Computed values

[r2SCAN+rVV10] hexagonal BN, at 600 K: intragranular κ_lat along the a axis (grain size 100 nm) = 140 W/(m·K), intragrain lattice thermal conductivity along b for a grain size of 100 nm = 140 W/(m·K), phonon thermal conductivity in the c direction inside one 100 nm grain = 3.2 W/(m·K)
[DFT-r2SCAN] BaSrPdF6 [Aea2], at 300 K: intragranular κ_lat along the a axis (grain size 100 nm) = 1.1 W/(m·K), intragrain lattice thermal conductivity along b for a grain size of 100 nm = 1.1 W/(m·K), phonon thermal conductivity in the c direction inside one 100 nm grain = 1.1 W/(m·K)
[DFT-r2SCAN] Zn2SnSiN4 [I-4], at 600 K: intragranular κ_lat along the a axis (grain size 100 nm) = 8.3 W/(m·K), intragrain lattice thermal conductivity along b for a grain size of 100 nm = 8.3 W/(m·K), phonon thermal conductivity in the c direction inside one 100 nm grain = 7.9 W/(m·K)
[r2SCAN+rVV10] orthorhombic Hg₂CdTe₂S [Cmc2₁], at 300 K: intragranular κ_lat along the a axis (grain size 100 nm) = 0.32 W/(m·K), intragrain lattice thermal conductivity along b for a grain size of 100 nm = 0.34 W/(m·K), phonon thermal conductivity in the c direction inside one 100 nm grain = 0.42 W/(m·K)
[r2SCAN+U] orthorhombic aluminum molybdenum oxide (AlMoO₄) [Cmmm], at 600 K: intragranular κ_lat along the a axis (grain size 100 nm) = 7.9 W/(m·K), intragrain lattice thermal conductivity along b for a grain size of 100 nm = 6.2 W/(m·K), phonon thermal conductivity in the c direction inside one 100 nm grain = 8.9 W/(m·K)
[DFT-r2SCAN] trigonal AgAsSeO₆ [P312], at 600 K: intragranular κ_lat along the a axis (grain size 100 nm) = 3.9 W/(m·K), intragrain lattice thermal conductivity along b for a grain size of 100 nm = 3.9 W/(m·K), phonon thermal conductivity in the c direction inside one 100 nm grain = 0.72 W/(m·K)
[DFT-r2SCAN] tetragonal europium iridium indium germanide (EuIr₄In₂Ge₄) [I4̄2m], at 600 K: intragranular κ_lat along the a axis (grain size 100 nm) = 1.4 W/(m·K), intragrain lattice thermal conductivity along b for a grain size of 100 nm = 1.4 W/(m·K), phonon thermal conductivity in the c direction inside one 100 nm grain = 1.3 W/(m·K)
[DFT-r2SCAN] trigonal SrAlIO₆ [P3̄1c], at 300 K: intragranular κ_lat along the a axis (grain size 100 nm) = 7.2 W/(m·K), intragrain lattice thermal conductivity along b for a grain size of 100 nm = 7.2 W/(m·K), phonon thermal conductivity in the c direction inside one 100 nm grain = 3.4 W/(m·K)